First-principles data

| crystal | symmetry | theory | remark | mean electron mass [m_e] |
|---|---|---|---|---|
| monoclinic FeHfLi4O6 | C2 | r2SCAN+U | - | 4.20 |
| tetragonal BaO12P4Rb2 | I-4 | r²SCAN | - | 0.53 |
| monoclinic Au4S6SiSn | Cm | GGA-PBEsol | doubtful | 0.48 |
| rhombohedral Cl6In2Pb | R3 | HSE | - | 1.26 |
| triclinic Hf2N2O | P1 | r²SCAN | - | 0.70 |
| tetragonal Cl2NdO2Sm | P4mm | r²SCAN | - | 0.52 |
| triclinic Br8Fe2RbSr | P1 | r2SCAN+U+rVV10 | - | 38.00 |
| monoclinic C6H18Si2Se | C2/c | SG4 | - | 0.52 |
| orthorhombic GeKNO | Pca2_1 | r²SCAN | - | 0.37 |
| monoclinic Rb2S2O3·H2O | C2/m | r²SCAN | - | 0.79 |
| orthorhombic BiCd2PSe6 | Cmc2_1 | AK13 | - | 0.87 |
| BaBi(BF4)F6 | Pnma | r²SCAN | - | 2.50 |